First-principles data

| Crystal | Symmetry | System | Theory | Net spin moment (charge -1) [μB] | Net spin moment (charge -2) [μB] |
|---|---|---|---|---|---|
| 4H-SiC | P63mc | Be on Si's site next to Ge on Si's site | HSE06 | 1 | 0 |